First-principles data

## MnTi2GeO6 (R-3)
r2SCAN+U results
density: 4.11 g/cm³
energy above competing phases: 50 meV/atom

## amorphous Al72B23Ca5 oxide
r2SCAN+rVV10 results
remark: a learned potential made the glass
density: 2.869 g/cm³
Young's modulus: 120.572 GPa
mean coordination of the cations: 4.342
mean bond length: 1.788 Å
formation energy: -3.069 eV/atom